PET-OMat-S (machine-learned potential) gives PtNiIrAl3 [P4mm] a unit cell volume (6 atoms) of 81.05 Å³.